With DFT (r2SCAN), we obtain for tetragonal Zr3Au4Sn4 (I-42m) an atomic volume of 24.3 Å³ per atom.

Calculations on the NaTl-type LiGa (110)/c-BN (110) interface with r2SCAN+rVV10 yield a minimum interfacial distance of 1.98 Å and an interfacial dipole of -0.957 eV.

Calculations on mullite-type Bi2Al4O9 with DFT (r2SCAN) yield an electron polaron level below the CBM of 1.19 eV and an energy gain on self-trapping of an excess electron of 0.15 eV.

With DFT (r2SCAN), we obtain for rhombohedral Ba3In4O9 (R32) a powder d_eff of 0.29 pm/V, a maximum second-order NLO coefficient d for co-polarized fundamental and SH waves of 0.42 pm/V and a Miller's delta of 0.008 pm/V.

Calculations on triclinic C7H5NdO7S (P-1) with r2SCAN+rVV10 shifted to the HSE06 gap yield a refractive index extrapolated to infinite wavelength of 1.80, a high-frequency dielectric constant of 3.23, a refractive index n (λ = 589 nm) of 1.84, a long-wavelength birefringence of 0.313, a birefringence (λ = 589 nm) of 0.359 and an Abbe no. of 24.

Calculations on 1L MoSe2 in contact with Ru (10-10) with r2SCAN+rVV10 yield an energy per unit area to separate the interface into unrelaxed slabs of 1.52 J m-2, a vertical separation d_z at the interface of 2.26 Å, a work function Φ of the contact of 4.83 eV and a ΔE_vac on adding the sheet of -0.243 eV.

With r2SCAN+rVV10, we obtain for amorphous Ti0.92La0.08O1.96 (remark: a learned potential made the glass; this method failed its lab check; its conductivities tend to be low) a thermal conductivity at 300 K from Allen-Feldman theory of 1.14 W/m·K and a thermal diffusivity κ/(ρc) at 300 K of 0.435 mm²/s.

With DFT (r2SCAN), we obtain for orthorhombic SrMgH4 (Cmc21) an elastic stiffness constant C44 of 23.6 GPa, an elastic stiffness constant C55 of 49.7 GPa and an elastic stiffness constant C66 of 32.3 GPa.